Calculated properties

Formula; Functional; Remark; Average altermagnetic spin splitting (HSE06) [eV]
spiroffite-type Co2Te3O8; a test of r2SCAN+U's magnetic order (no splitting calculated); not an altermagnet; 0.000